Computed values

- Al₂GaGe (space group R3m): PET-OMat-S (machine-learned potential) softest optical mode frequency at q = 0 (negative if unstable) 123.0 1/cm
- ScBiO3 (space group Cc), +1.5% biaxial strain in the (001) plane: hybrid DFT (HSE06) calculated energy gap 4.0 eV
- Sn₂SrSb₂ (space group R-3m): hybrid DFT (HSE06) calculated energy gap 0.0 eV
- wurtzite BeTe (space group P63mc), at 2 GPa: DFT (r2SCAN) volumetric change -3.114 %
- monoclinic fergusonite NbLuO₄, N_O, site (0.25, 0.03, 0.79), multiplicity 8, Wyckoff letter f: r2SCAN with HSE06 band edges E(3+/2+) - E_VBM 1.16 eV, E_CBM - E(3+/2+) 4.07 eV
- NaC₃H₂O₃N₃·H₂O (space group P-1): r2SCAN+rVV10 dE_g/dP -43.6 meV/GPa, calculated band-gap deformation potential dE_g/d ln V 1.01 eV, calculated dE_g^dir/d ln V 0.62 eV, bulk modulus 23.2 GPa
- Ni₄SrO₈ (space group R-3m), Ge_O (site 2 of 2), 1 of 16 replaced: hybrid DFT (HSE06) (remark: doubtful: it includes the strain energy of another functional's geometry) substitution energy -1.9 eV
- ScLaF₆ (space group Fm-3m): DFT (r2SCAN) phonon contribution to the Helmholtz free energy (T = 50 K) 42 meV/atom, phonon contribution to the Helmholtz free energy (T = 100 K) 38 meV/atom, phonon contribution to the Helmholtz free energy (T = 200 K) 19 meV/atom, phonon contribution to the Helmholtz free energy (T = 298 K) -9 meV/atom, phonon contribution to the Helmholtz free energy (T = 600 K) -134 meV/atom, phonon contribution to the Helmholtz free energy (T = 1000 K) -359 meV/atom